Calculated properties

Co4ZrGe6 [#121] was studied in DFT-r2SCAN, where its nearest neighbours (Co–Ge) equals 2.27 Å and its nearest neighbours (Zr–Co) equals 2.83 Å. Within DFT-r2SCAN, In2Ru [#70] is found to have a density of states within about 0.2 eV of the Fermi level of 0.106 states/eV per atom. PbZnK2 [#63] was studied in DFT-r2SCAN, where its energy above hull equals 2 meV/atom, its cohesive energy equals 1.72 eV/atom, its density equals 4.00 g/cm³ and its formation energy with spin-orbit coupling equals -0.230 eV/atom. Within DFT-r2SCAN, the (001) facet of Zr3Y4O12 [#2] (outermost layer 2 O, subsurface Zr) is found to have a filled surface states above valence top of 0.56 eV and a tensile surface stress averaged over directions of -1.6 N/m.